{"formula": "euclase (BeAlSiO5H)", "case": "temp. 300 K", "xc": "DFT (r2SCAN)", "median heat-carrier MFP [nm]": 110, "median vg of heat-carrying phonons [km s⁻¹]": 5.5, "median relaxation time τ of the heat carriers [ps]": 18}